First-principles data

* 10^20.1 cm⁻³ Ga-doped germanium grown at a temperature of 800 °C: VASP (PBEsol) (remark: an upper limit) base-10 logarithm of the compensating charge per cubic centimeter 12
* MoTe2, doped with 10^18.5 cm⁻³ Sb, grown at 650 °C with anion share 0: VASP (PBEsol with hybrid band edges) (remark: an upper limit) base-10 logarithm of the compensating charge per cubic centimeter 12
* thallium-doped SnS with a dopant concentration of 10^18.75 cm⁻³, grown at 400 °C and anion share 1: VASP (PBEsol with hybrid band edges) (remark: an upper limit) base-10 logarithm of the compensating charge per cubic centimeter 12
* sodium-doped SnSe with a dopant concentration of 10^18.3 cm⁻³, grown at 300 °C and anion share 1: HSE (33% exact exchange) defect energies in mass action (remark: an upper limit) base-10 logarithm of the compensating charge per cubic centimeter 12
* beryllium-doped AlSb with a dopant concentration of 10^18.35 cm⁻³, grown at 600 °C and anion share 0.55: our DFT code (r²SCAN) (remark: an upper limit) base-10 logarithm of the compensating charge per cubic centimeter 12
* crystal of GaAs with magnesium doping of 10^16.87 per cm³, thermally annealed at 500 °C following 1000 °C growth at anion share 0 under hydrogen at 10^−2 bar: VASP (PBEsol) base-10 logarithm of the compensating charge per cubic centimeter 13.99, supersaturation Δμ -0.889 eV
* niobium-doped MoS2 with a dopant concentration of 10^19.5 cm⁻³, grown at 700 °C and anion share 0.7: our DFT code (r²SCAN) (remark: an upper limit) base-10 logarithm of the compensating charge per cubic centimeter 12
* SnO, doped with 10^18.8 cm⁻³ Na, grown at 550 °C with anion share 1: our DFT code (r²SCAN) (remark: an upper limit) base-10 logarithm of the compensating charge per cubic centimeter 12